{"compound": "CaAg₅", "space_group": "F-43m", "method": "PET-OMAD-S (machine-learned potential)", "cell volume V [Å³]": 460.2, "number of formula units Z": 4}
{"compound": "Ba₂Mn₂Bi₂O", "space_group": "P6₃/mmc", "method": "r²SCAN", "unit-cell volume (Z = 2) [Å³]": 404.6, "volume per atom [Å³]": 28.90}
{"compound": "NbPt2", "space_group": "Immm", "method": "SOGGA11", "unit cell volume [Å³]": 94.30, "number of atoms in the cell": 6}
{"compound": "MgNiSb", "space_group": "Pnma", "method": "GGA-PBEsol", "conventional cell volume (12 atoms) [Å³]": 217.0}
{"compound": "Sn₅O₆", "space_group": "P2₁/c", "method": "r²SCAN+rVV10", "unit-cell volume [Å³]": 378.4, "number of formula units Z": 2}
{"compound": "Cs₂Rh₂SeS₃", "space_group": "Cm", "method": "r²SCAN", "volume of the conventional unit cell [Å³]": 371.7, "number of formula units Z": 2, "volume per atom [Å³]": 23.23}
{"compound": "Ti₂Cu₅Pd", "space_group": "I4/mmm", "method": "GGA-PBEsol", "unit-cell volume (16 atoms) [Å³]": 209.9, "volume per atom [Å³]": 13.12}
{"compound": "LiPdAl₂", "space_group": "Fm-3m", "method": "GGA-PBEsol", "unit cell volume [Å³]": 221.2, "number of atoms in the cell": 16}
{"compound": "TiFe", "space_group": "Pm-3m", "method": "GGA-PBEsol", "cell volume V (Z = 1) [Å³]": 24.71, "volume per atom [Å³]": 12.36}
{"compound": "Ga4N2PAs", "space_group": "Pm", "method": "HSE06", "unit cell volume (Z = 1) [Å³]": 129.3, "volume per atom [Å³]": 16.16}
{"compound": "wurtzite InP", "space_group": "P6₃mc", "method": "r²SCAN", "unit cell volume (Z = 2) [Å³]": 103.0, "volume per atom [Å³]": 25.76}
{"compound": "BaHgP", "space_group": "P6₃/mmc", "method": "GGA-PBEsol", "unit cell volume (Z = 2) [Å³]": 162.8}